Calculated properties

Ag9Cu (Pmmm, No. 47) by EAM (force field) (remark: doubtful: it relaxed to a cell whose proportions differ from the given one's by over 8%) => volume of the conventional unit cell (10 atoms) 166.8 Å³
Sc2AsPO6 (R3m, No. 160) by MS1 => unit cell volume (hexagonal axes, 30 atoms) 442.9 Å³
Au2Cd3 (R-3m, No. 166) by optB88-vdW => unit cell volume (hexagonal axes) 302.5 Å³, number of atoms in the cell 15, volume per atom 20.17 Å³
AgAlCr4S8 (F-43m, No. 216) by DFT-PBE => cell volume (Z = 4) 1035 Å³
Hf2WIn (P4/mmm, No. 123) by DFT-r2SCAN => volume of the conventional unit cell (Z = 1) 79.63 Å³
CdSnO2 (Pmn21, No. 31) by DFT-r2SCAN => cell volume V (8 atoms) 127.8 Å³
BeB2O4 (I-42d, No. 122) by DFT-r2SCAN => unit cell volume (28 atoms) 184.0 Å³
NiPdSi2 (Pmc21, No. 26) by DFT-PBE => unit cell volume 109.1 Å³, number of formula units Z 2